DFT results

DFT-r2SCAN predicts that the Mg-Pt-Ga compound Mg$_{4}$Pt$_{5}$Ga (P4/mmm) has a volume-normalized absorption cross section of a small nanosphere in water (400–700 nm) of 19 μm²/μm³ and a volume-normalized absorption cross section of a small nanosphere in water (700–1350 nm) of 5.2 μm²/μm³. SevenNet-0 (machine-learned potential) predicts that Co3PtN (Pm-3m) (+1% biaxial strain in the (001) plane) (remark: without LO-TO splitting) has an ω$_{max}$(Γ) of 388 cm^-1. PET-OMat-S (machine-learned potential) predicts that the tantalum nitride Ta$_{4}$N$_{3}$ (I4/mmm) (remark: without LO-TO splitting) has an ω$_{max}$(Γ) of 625 cm^-1. DFT-r2SCAN gives the calcium iridium boride CaIr$_{4}$B$_{4}$ (P4$_{2}$/n) a reflectance at 450 nm of 44 %, a reflectance at 550 nm of 46 %, a reflectance at 633 nm of 44 % and a reflectance at 650 nm of 44 %. MACE-MPA-0 (machine-learned potential) gives the neutral boron vacancy (V$_{B}$) (next to 4 P) in AlB$_{2}$P$_{2}$As (P2$_{1}$) (48-atom cell, μ$_{i}$ = μ$_{i}$(pure element)) a ΔE$_{f}$ of 1.74 eV. DFT-r2SCAN predicts that MgBeMn$_{2}$Ga$_{4}$Mo$_{3}$O$_{16}$ (P3m1) (temperature: 300) (remark: without scattering by spins) has a lattice thermal conductivity along the most conductive direction at 300 K (BTE, r2SCAN) of 12.85 W m-1 K-1, a κ$_{L}$ (avg., isotopically pure, 300 K, r2SCAN-BTE) of 11.59 W m-1 K-1, a lattice contribution to the thermal conductivity along a at 300 K (Boltzmann transport, r2SCAN functional) of 12.85 W m-1 K-1, a phonon thermal conductivity along b at 300 K from r²SCAN Boltzmann transport calculations of 12.85 W m-1 K-1 and a κ$_{L}$ along c at 300 K (r2SCAN-BTE) of 8.70 W m-1 K-1. DFT-r2SCAN gives the silver scandium sulfide AgScS$_{2}$ (R3m) (remark: elastically unstable) an elastic tensor component C$_{11}$ of 135 GPa, an elastic tensor component C$_{12}$ of 50.4 GPa, an elastic tensor component C$_{13}$ of 49.5 GPa, an elastic tensor component C$_{33}$ of 127 GPa, an elastic tensor component C$_{44}$ of -22.0 GPa and an elastic tensor component C$_{14}$ of -2.9 GPa. DFT-r2SCAN gives the Ti-Ag-Sn compound Ti$_{5}$AgSn$_{3}$ (P6$_{3}$/mcm) a plasma frequency ω$_{p}$ of 2.40 eV, an RMS Fermi velocity of 2.56 ×10⁵ m/s, a ρ·λ of 23.6 ×10⁻¹⁶ Ω m², a minimum plasma frequency of 1.62 eV, a largest intraband plasma frequency of 3.46 eV and an electrical resistivity times electron mean free path (ρ·λ) for transport along the best axis of 11.9 ×10⁻¹⁶ Ω m².